Computed values

CaF2 [Pnma]; GGA-PBE; unit cell volume 155.2 Å³; number of formula units Z 4